Simulation summary

When SrPdInGa (space group R3m) is calculated with r2SCAN, the elastic constant (C11) is 107 GPa, the elastic constant (C12) is 52.2 GPa, the elastic constant (C13) is 36.3 GPa, the elastic constant (C33) is 63.4 GPa, the elastic constant (C44) is 26.7 GPa and the elastic constant (C14) is -2.4 GPa. We ran r2SCAN on BaSrTa2O7 (space group Immm) and found that its elastic constant (C44) is 71.4 GPa, its elastic constant (C55) is 45.4 GPa and its elastic constant (C66) is 83.3 GPa. When Mg4Pd2Ga3 (space group C2/m) is calculated with r2SCAN, the elastic constant (C11) is 109 GPa, the elastic constant (C12) is 57.3 GPa, the elastic constant (C13) is 40.8 GPa, the elastic constant (C22) is 159 GPa, the elastic constant (C23) is 52.4 GPa and the elastic constant (C33) is 127 GPa. We ran r2SCAN on Na3Cd2IrO6 (space group C2/m) and found that its elastic constant (C46) is -3.0 GPa. When calcium sulphite (CaSO3) (space group P2_1/m) is calculated with r2SCAN, the elastic constant (C46) is 8.8 GPa. When La4PS3 (space group I4/mmm) is calculated with r²SCAN+rVV10, the elastic constant (C11) is 205 GPa, the elastic constant (C12) is 25.2 GPa, the elastic constant (C13) is 25.5 GPa, the elastic constant (C33) is 205 GPa, the elastic constant (C44) is 29.0 GPa and the elastic constant (C66) is 29.5 GPa. When KNp(SO4)2 (space group P-1) is calculated with r2SCAN, the elastic constant (C45) is 3.2 GPa, the elastic constant (C46) is -5.4 GPa and the elastic constant (C56) is -11.2 GPa. We ran r2SCAN on Ir3Pt (space group P4/mmm) and found that its elastic constant (C11) is 628 GPa, its elastic constant (C12) is 175 GPa, its elastic constant (C13) is 247 GPa, its elastic constant (C33) is 526 GPa, its elastic constant (C44) is 189 GPa and its elastic constant (C66) is 161 GPa. We ran r²SCAN+rVV10 on GaPSe4 (space group I-4) and found that its elastic constant (C16) is 1.6 GPa. When Ti2CuSi2 (space group C2/m) is calculated with r2SCAN, the elastic constant (C46) is 0.5 GPa. When Ti5MoPt2 (space group I4/mmm) is calculated with r2SCAN, the elastic constant (C11) is 259 GPa, the elastic constant (C12) is 123 GPa, the elastic constant (C13) is 125 GPa, the elastic constant (C33) is 281 GPa, the elastic constant (C44) is 63.4 GPa and the elastic constant (C66) is 40.8 GPa. When Pd5Ag2Bi (space group I4/mmm) is calculated with r2SCAN, the elastic constant (C11) is 179 GPa, the elastic constant (C12) is 116 GPa, the elastic constant (C13) is 129 GPa, the elastic constant (C33) is 166 GPa, the elastic constant (C44) is 56.9 GPa and the elastic constant (C66) is 40.7 GPa. When WMoTe3Se (space group P3m1) is calculated with r²SCAN+rVV10 and r²SCAN, the elastic constant (C11) is 149 GPa, the elastic constant (C12) is 32.4 GPa, the elastic constant (C13) is 11.4 GPa, the elastic constant (C33) is 44.9 GPa, the elastic constant (C44) is 17.6 GPa and the elastic constant (C14) is 0.0 GPa. When Ag6BiF12 (space group P-1) is calculated with r2SCAN, the elastic constant (C11) is 80.0 GPa, the elastic constant (C12) is 45.4 GPa, the elastic constant (C13) is 44.6 GPa, the elastic constant (C22) is 69.7 GPa, the elastic constant (C23) is 45.1 GPa and the elastic constant (C33) is 58.1 GPa. We ran r2SCAN on Ca2Zn(BO3)2 (space group C2/m) and found that its elastic constant (C46) is 19.0 GPa. When AgSb2O6 (space group C2/m) is calculated with r2SCAN (remark: elastically unstable), the elastic constant (C44) is 5.4 GPa, the elastic constant (C55) is 47.5 GPa, the elastic constant (C66) is 43.8 GPa, the elastic constant (C15) is 31.6 GPa, the elastic constant (C25) is 1.7 GPa and the elastic constant (C35) is 20.4 GPa. When FeNiRh2 (space group P4/mmm) is calculated with r2SCAN, the elastic constant (C11) is 293 GPa, the elastic constant (C12) is 142 GPa, the elastic constant (C13) is 194 GPa, the elastic constant (C33) is 274 GPa, the elastic constant (C44) is 149 GPa and the elastic constant (C66) is 111 GPa. When tetragonal CsAuI3 perovskite (space group I4/mmm) is calculated with r²SCAN+rVV10, the elastic constant (C11) is 30.0 GPa, the elastic constant (C12) is 17.9 GPa, the elastic constant (C13) is 4.5 GPa, the elastic constant (C33) is 35.1 GPa, the elastic constant (C44) is 4.2 GPa and the elastic constant (C66) is 10.1 GPa. When YZr2NiCu2Al3 (space group Amm2) is calculated with r2SCAN, the elastic constant (C11) is 159 GPa, the elastic constant (C12) is 96.1 GPa, the elastic constant (C13) is 103 GPa, the elastic constant (C22) is 191 GPa, the elastic constant (C23) is 67.5 GPa and the elastic constant (C33) is 187 GPa. We ran r2SCAN on Mn2O2Se (space group I4/mmm) and found that its elastic constant (C11) is 276 GPa, its elastic constant (C12) is 111 GPa, its elastic constant (C13) is 46.6 GPa, its elastic constant (C33) is 143 GPa, its elastic constant (C44) is 26.5 GPa and its elastic constant (C66) is 70.3 GPa. When La4AgGa12 (space group Im-3m) is calculated with r2SCAN, the elastic constant (C11) is 119 GPa, the elastic constant (C12) is 46.4 GPa and the elastic constant (C44) is 53.2 GPa. We ran r²SCAN+rVV10 on C6H11BrN2O (space group P-1) and found that its elastic constant (C44) is 11.6 GPa, its elastic constant (C55) is 3.4 GPa, its elastic constant (C66) is 4.5 GPa, its elastic constant (C14) is -1.5 GPa, its elastic constant (C15) is 1.0 GPa and its elastic constant (C16) is -0.3 GPa. When Ni7PdSi8 (space group P-1) is calculated with r2SCAN, the elastic constant (C44) is 125 GPa, the elastic constant (C55) is 114 GPa, the elastic constant (C66) is 80.5 GPa, the elastic constant (C14) is -0.1 GPa, the elastic constant (C15) is 0.0 GPa and the elastic constant (C16) is 13.4 GPa. When C3H18ClLaNO13P3 (space group Cc) is calculated with r²SCAN+rVV10, the elastic constant (C11) is 72.2 GPa, the elastic constant (C12) is 9.0 GPa, the elastic constant (C13) is 24.8 GPa, the elastic constant (C22) is 43.0 GPa, the elastic constant (C23) is 16.8 GPa and the elastic constant (C33) is 65.5 GPa.